First-principles data

Compound  Symmetry  Method  Result
AuCl5  Cmcm  r2SCAN + spin-orbit coupling  energy separation of the spin-split valence bands 0.00 meV; valence-band spin-splitting coefficient α 0.00 eV Å; CB spin splitting 0.00 meV; SOC-induced spin-splitting parameter α (conduction band) 0.00 eV Å
HgAg2GeTe2Se2  C2  r2SCAN + spin-orbit coupling  energy separation of the spin-split valence bands 130 meV; valence-band spin-splitting coefficient α 3.1 eV Å; CB spin splitting 110 meV; SOC-induced spin-splitting parameter α (conduction band) 2.6 eV Å
Pb8Zn(BO3)6  R-3  r2SCAN + spin-orbit coupling  energy separation of the spin-split valence bands 0.00 meV; valence-band spin-splitting coefficient α 0.00 eV Å; CB spin splitting 0.00 meV; SOC-induced spin-splitting parameter α (conduction band) 0.00 eV Å
Rb3KLi2Bi2  P3m1  r2SCAN + spin-orbit coupling  energy separation of the spin-split valence bands 0.00 meV; CB spin splitting 0.00 meV
AlInSe3  C2/m  r2SCAN + spin-orbit coupling  energy separation of the spin-split valence bands 0.00 meV; valence-band spin-splitting coefficient α 0.00 eV Å; CB spin splitting 0.00 meV; SOC-induced spin-splitting parameter α (conduction band) 0.00 eV Å
Pd2PaLiAs2  P-3m1  r2SCAN + spin-orbit coupling  energy separation of the spin-split valence bands 0.00 meV; valence-band spin-splitting coefficient α 0.00 eV Å; CB spin splitting 0.00 meV; SOC-induced spin-splitting parameter α (conduction band) 0.00 eV Å
C20H14OS  P21/m  r2SCAN + spin-orbit coupling  energy separation of the spin-split valence bands 0.00 meV; valence-band spin-splitting coefficient α 0.00 eV Å; CB spin splitting 0.00 meV; SOC-induced spin-splitting parameter α (conduction band) 0.00 eV Å
NaLaTe2O8  I-4  r2SCAN + spin-orbit coupling  energy separation of the spin-split valence bands 16 meV; CB spin splitting 0.00 meV
WTe2  P-6m2  r2SCAN + spin-orbit coupling  energy separation of the spin-split valence bands 59 meV; CB spin splitting 3 meV
KH3FPO4  P21/c  r2SCAN + spin-orbit coupling  energy separation of the spin-split valence bands 0.00 meV; valence-band spin-splitting coefficient α 0.00 eV Å; CB spin splitting 0.00 meV; SOC-induced spin-splitting parameter α (conduction band) 0.00 eV Å
TlCu3S2  C2/m  r2SCAN + spin-orbit coupling  energy separation of the spin-split valence bands 0.00 meV; valence-band spin-splitting coefficient α 0.00 eV Å; CB spin splitting 0.00 meV; SOC-induced spin-splitting parameter α (conduction band) 0.00 eV Å
BaLaCuTeSe2  Cmcm  r2SCAN + spin-orbit coupling  energy separation of the spin-split valence bands 0.00 meV; valence-band spin-splitting coefficient α 0.00 eV Å; CB spin splitting 0.00 meV; SOC-induced spin-splitting parameter α (conduction band) 0.00 eV Å